DFT results

## triclinic SiOCl2 (P-1)
r2SCAN+rVV10 shifted to the HSE06 gap results
refractive index at 589 nm at 45° to the c axis: 1.58
refractive index at 589 nm in a direction 34° from the b axis: 1.58
n(589 nm) nearly ⊥ bc: 1.68

## Na6AtBr5 (C2/m)
HSE06 results
computed electronic band gap: 4.5 eV

## LaLuO3 (R-3)
r2SCAN results
average on-site force constant of La: 196 N/m
average on-site force constant of Lu: 240 N/m
average on-site force constant of O: 140 N/m

## YSc3Ag6 (Amm2)
r2SCAN results
formation energy: -0.3 eV/atom

## hexagonal HfZrGa (P63/mmc)
PBEsol results
frequency of the lowest Γ-point optical mode (negative values denote imaginary frequencies): 73.80 cm⁻¹
phonon resistivity ρ_ph perpendicular to c at room temperature: 73.07 μΩ-cm
phonon contribution to the c-axis resistivity at room temperature: 29.83 μΩ-cm
λ_ep: 0.760
electronic mean free path at room temperature: 2.279 nm

## CdZnSe2 (R3m), at 300 K
r2SCAN+rVV10 results
force from third-order IFCs as % of that from second-order IFCs at classical thermal displacements: 23
percentage contribution of four-phonon processes to the scattering of heat-carrying phonons: 22
percentage contribution of tunneling to thermal conductivity: 1

## tetragonal Cs3CdCl5 (I4/mcm), (100) face, top layer Cs (out of CsCl2), then 2 Cl (out of CsCl2) and CsCdCl
r2SCAN+rVV10 results
average surface stress (f_xx + f_yy)/2 (positive in tension): 0.1 N/m

## CeP5 (P21/m)
r2SCAN results
C46: -13.6 GPa

## Pt5SnSb (P4/mmm)
r2SCAN results
shear modulus: 44.6 GPa
elastic modulus (E): 124 GPa
negative ratio of transverse to axial strain: 0.39
ρ: 16.4 g/cm3
inverse volume compressibility: 195 GPa
universal anisotropy index A^U: 0.86

## tetragonal Ca2CuAu4Al3 (P-4m2)
r2SCAN results
DOS at E_F with SOC: 0.43 per eV per atom

## Y2FeCrO6 (P21/c)
r2SCAN+U results
formation energy with respect to competing phases: 3 meV/atom

## monoclinic LiTl3O2 (C2/m)
r2SCAN+rVV10 results
energy separation between the two highest valence bands: 0.28 eV

## orthorhombic ordered In0.5Al0.5P0.25As0.75 (Cmm2), biaxial ε_∥ = -3%, (001) plane
r2SCAN results
ΔE vs. the undeformed cell: 15.25 meV/atom
mean in-plane stress (negative in compression): -3.382 GPa

## triclinic Mg2FeV3O11 (P-1)
r2SCAN+U results
C24: 2.4 GPa
C25: -1.8 GPa
C26: -12.1 GPa
C34: -9.7 GPa
C35: -1.7 GPa
C36: 6.3 GPa

## NaBaFe2F9 (P21/c)
r2SCAN+U results
largest sphere-integrated spin magnetic moment: 4.03 Bohr magnetons
splitting between spin-up and spin-down bands averaged over the top 1 eV of filled states: 0.002 eV
mean spin-splitting energy over the first 1 eV of the unoccupied bands: 0.00 eV
energy of the most stable non-altermagnetic spin configuration with respect to the most stable altermagnetic one: 0.1 meV per magnetic atom

## Ti5Si3 (0001)/Th3N4 (0001) interface
r2SCAN+rVV10 results
minimum distance across the interface d_min: 1.89 angstrom
interface dipole: -0.07 eV

## bobierrite (Mg3(PO4)2·8H2O)
r2SCAN+rVV10 results
C44: 13.5 GPa
C55: 41.6 GPa
C66: 13.6 GPa
C15: -1.7 GPa
C25: 0.4 GPa
C35: -18.6 GPa

## CsRbK2Pt2Te4 (C2), +1% biaxial strain in the (010) plane, other dimensions held
optB88-vdW results
computed electronic band gap: 0.9 eV

## V2Co3Ga (Cmmm)
r2SCAN results
largest sphere-integrated spin magnetic moment: 1.48 Bohr magnetons

## tetragonal ordered Ba0.5Ca0.5Te2 (P4/nbm), selenium-for-tellurium substitution, under the most favorable growth conditions for the defect
r2SCAN+rVV10 with HSE06 band edges results
formation energy in the 0 charge state with the Fermi level at the valence band maximum: 0.56 eV
formation energy in the -1 charge state with the Fermi level at the valence band maximum: 1.28 eV
formation energy in the -2 charge state with the Fermi level at the valence band maximum: 2.18 eV

## Ca (111)–YOF (0001) interface
r2SCAN+rVV10 results
metal–substrate distance: 2.29 angstrom

## α-molybdenum diboride, (0001) face, top layer a half-occupied layer of Mo, then 2 B
r2SCAN results
work function: 3.7 eV

## wurtzite ZnS (P63mc), -0.8% uniaxial strain along [11-20]
PBEsol results
frequency of the lowest Γ-point optical mode (negative values denote imaginary frequencies): 69.17 cm⁻¹
directionally averaged lattice thermal conductivity κ_L at room temperature: 40.87 W/m·K
phonon thermal conductivity perpendicular to the c-axis at room temperature: 40.70 W/m·K
κ_L,c(300 K): 41.20 W/m·K
lattice thermal conductivity (κ_xx + κ_yy + κ_zz)/3 at room temperature with one isotope per element: 46.62 W/m·K
experiment: ZnS (cubic, F-43m): thermal conductivity = 27 W/(m K) (single crystal, undoped); unstrained ZnS (phase not stated): thermal conductivity = 0.26 W/(cm K) (300 K); unstrained ZnS (wurtzite, P63mc): thermal conductivity = 27 W/(m K) (in the basal plane)

## orthorhombic Sc2HfSe4 (Cmmm)
r2SCAN results
magnetic moment: 0.0 Bohr magnetons per atom